| crystal | symmetry | method | result |
|---|---|---|---|
| tetragonal LiV3Co4Sb4 | #121 | r2SCAN | magnitude of C_Q(Co) 37.7 MHz; highest Co NQR frequency 8.04 MHz |
| BeAsH | Pmc21 | r2SCAN | magnitude of C_Q(As) 233 MHz; highest As NQR frequency 122 MHz; electric field gradient V_zz at H 1.22 ×10²¹ V/m²; H-site field-gradient asymmetry parameter 0.54; magnitude of C_Q(H) 0.085 MHz; highest H NQR frequency 0.075 MHz |
| Ba2Ru2Ge2C | C2/m | r2SCAN | magnitude of C_Q(Ru) 43.1 MHz; highest Ru NQR frequency 11.7 MHz; electric field gradient V_zz at Ge 6.99 ×10²¹ V/m²; Ge-site field-gradient asymmetry parameter 0.58; magnitude of C_Q(Ge) 33.1 MHz; highest Ge NQR frequency 5.37 MHz |
| monoclinic C18H16FNO | #4 | r2SCAN+rVV10 | magnitude of C_Q(N) 6.65 MHz; highest N NQR frequency 6.15 MHz; electric field gradient V_zz at F 27.4 ×10²¹ V/m²; F-site field-gradient asymmetry parameter 0.17 |
| tetragonal KCrF3 | - | r2SCAN+U | magnitude of C_Q(Cr) 18.7 MHz; highest Cr NQR frequency 9.42 MHz |
| orthorhombic C4H7ClN2Na2O4S | #74 | r2SCAN+rVV10 | magnitude of C_Q(N) 3.04 MHz; highest N NQR frequency 2.59 MHz; electric field gradient V_zz at S 20.4 ×10²¹ V/m²; S-site field-gradient asymmetry parameter 0.60; magnitude of C_Q(S) 34.2 MHz; highest S NQR frequency 18.1 MHz |
| Ba3La3MgSe8 | R-3m | r2SCAN+rVV10 | magnitude of C_Q(La) 24.9 MHz; highest La NQR frequency 5.18 MHz; electric field gradient V_zz at Mg 0.05 ×10²¹ V/m²; Mg-site field-gradient asymmetry parameter 0.00; magnitude of C_Q(Mg) 0.255 MHz; highest Mg NQR frequency 0.077 MHz |
| monoclinic C10H18BaN2O18 | #12 | r2SCAN+rVV10 | magnitude of C_Q(N) 1.36 MHz; highest N NQR frequency 1.02 MHz |
| MnCoPt2 | P4/mmm | r2SCAN | magnitude of C_Q(Co) 42.3 MHz; highest Co NQR frequency 8.84 MHz |
| tetragonal Rb2GeBr2F4 | #139 | r2SCAN+rVV10 | magnitude of C_Q(Ge) 29.0 MHz; highest Ge NQR frequency 4.83 MHz; electric field gradient V_zz at Br 32.4 ×10²¹ V/m²; Br-site field-gradient asymmetry parameter 0.00; magnitude of C_Q(Br) 242 MHz; highest Br NQR frequency 121 MHz |
| tetragonal La2Cu3InGe4 | #115 | r2SCAN | magnitude of C_Q(In) 112 MHz; highest In NQR frequency 18.6 MHz |
| HfMoMn4 | F-43m | r2SCAN | magnitude of C_Q(Mo) 0.675 MHz; highest Mo NQR frequency 0.183 MHz; electric field gradient V_zz at Mn 1.59 ×10²¹ V/m²; Mn-site field-gradient asymmetry parameter 0.79; magnitude of C_Q(Mn) 12.7 MHz; highest Mn NQR frequency 3.47 MHz |
| monoclinic MgGa2GeO6 | #15 | r2SCAN | magnitude of C_Q(Ga) 23.9 MHz; highest Ga NQR frequency 13.0 MHz; electric field gradient V_zz at Ge -8.49 ×10²¹ V/m²; Ge-site field-gradient asymmetry parameter 0.19; magnitude of C_Q(Ge) 40.2 MHz; highest Ge NQR frequency 6.68 MHz |
| Ho-211 (BaHo2CuO5) | - | r2SCAN+U | magnitude of C_Q(Cu) 72.1 MHz; highest Cu NQR frequency 36.0 MHz |
| monoclinic LaCrO4F | #12 | r2SCAN | magnitude of C_Q(Cr) 11.4 MHz; highest Cr NQR frequency 5.88 MHz; electric field gradient V_zz at F 2.02 ×10²¹ V/m²; F-site field-gradient asymmetry parameter 0.77 |
| MgHfIrIn | P4mm | r2SCAN | magnitude of C_Q(Hf) 1075 MHz; highest Hf NQR frequency 230 MHz; electric field gradient V_zz at In -1.04 ×10²¹ V/m²; In-site field-gradient asymmetry parameter 0.00; magnitude of C_Q(In) 19.4 MHz; highest In NQR frequency 3.23 MHz |
| hexagonal ordered Cs2.5Li0.5As | #194 | r2SCAN+rVV10 | magnitude of C_Q(As) 5.88 MHz; highest As NQR frequency 2.94 MHz |
| tetragonal Na2Ni(NH3)2(NH2)4 | #87 | r2SCAN+rVV10 | magnitude of C_Q(Ni) 44.7 MHz; highest Ni NQR frequency 22.4 MHz |
| BiZrS2 | R-3m | r2SCAN | magnitude of C_Q(Zr) 18.2 MHz; highest Zr NQR frequency 5.45 MHz; electric field gradient V_zz at S 5.41 ×10²¹ V/m²; S-site field-gradient asymmetry parameter 0.00; magnitude of C_Q(S) 9.08 MHz; highest S NQR frequency 4.54 MHz |
| hexagonal ordered CaMg0.5Zn1.5 | #194 | r2SCAN | magnitude of C_Q(Mg) 0.692 MHz; highest Mg NQR frequency 0.208 MHz; electric field gradient V_zz at Zn 1.18 ×10²¹ V/m²; Zn-site field-gradient asymmetry parameter 0.25; magnitude of C_Q(Zn) 3.47 MHz; highest Zn NQR frequency 1.03 MHz |
| monoclinic Ac2C2I | #15 | r2SCAN+rVV10 | magnitude of C_Q(I) 150 MHz; highest I NQR frequency 40.6 MHz |
| trigonal Ba3NiNb2O9 | #164 | r2SCAN+U | magnitude of C_Q(Nb) 6.57 MHz; highest Nb NQR frequency 1.09 MHz |
| tetragonal Hf2NiPdCu2Al2 | #115 | r2SCAN | magnitude of C_Q(Ni) 0.469 MHz; highest Ni NQR frequency 0.235 MHz; electric field gradient V_zz at Al 0.12 ×10²¹ V/m²; Al-site field-gradient asymmetry parameter 0.17; magnitude of C_Q(Al) 0.421 MHz; highest Al NQR frequency 0.126 MHz |
| monoclinic Ca2MnAsO6 | #11 | r2SCAN+U | magnitude of C_Q(As) 81.2 MHz; highest As NQR frequency 46.3 MHz |
| tetragonal CaMg6ZnO8 | #123 | r2SCAN | magnitude of C_Q(Zn) 16.8 MHz; highest Zn NQR frequency 5.03 MHz |
| Bi2NiTcO6 | P21/c | r2SCAN+U | magnitude of C_Q(Ni) 4.85 MHz; highest Ni NQR frequency 2.48 MHz; electric field gradient V_zz at Tc 1.59 ×10²¹ V/m²; Tc-site field-gradient asymmetry parameter 0.52; magnitude of C_Q(Tc) 4.97 MHz; highest Tc NQR frequency 0.809 MHz |
| RbBeScSe3 | Cmcm | r2SCAN+rVV10 | magnitude of C_Q(Be) 0.340 MHz; highest Be NQR frequency 0.179 MHz; electric field gradient V_zz at Sc 1.77 ×10²¹ V/m²; Sc-site field-gradient asymmetry parameter 0.24; magnitude of C_Q(Sc) 9.43 MHz; highest Sc NQR frequency 2.01 MHz |
| hexagonal Sr3PdSn3Ge2 | #189 | r2SCAN | magnitude of C_Q(Ge) 92.3 MHz; highest Ge NQR frequency 15.4 MHz |
| tetragonal KNaGdTaO5 | #129 | r2SCAN | magnitude of C_Q(Na) 1.86 MHz; highest Na NQR frequency 0.932 MHz; electric field gradient V_zz at Gd 3.56 ×10²¹ V/m²; Gd-site field-gradient asymmetry parameter 0.00; magnitude of C_Q(Gd) 109 MHz; highest Gd NQR frequency 54.6 MHz |
| monoclinic Au2InSb | #6 | r2SCAN | magnitude of C_Q(Sb) 16.8 MHz; highest Sb NQR frequency 4.69 MHz |
| ScNbGa | P4/nmm | r2SCAN | magnitude of C_Q(Nb) 24.1 MHz; highest Nb NQR frequency 4.02 MHz; electric field gradient V_zz at Ga -3.50 ×10²¹ V/m²; Ga-site field-gradient asymmetry parameter 0.00; magnitude of C_Q(Ga) 14.5 MHz; highest Ga NQR frequency 7.24 MHz |
| tetragonal Ca2Rh4InGe3 | #115 | r2SCAN | magnitude of C_Q(In) 111 MHz; highest In NQR frequency 18.5 MHz |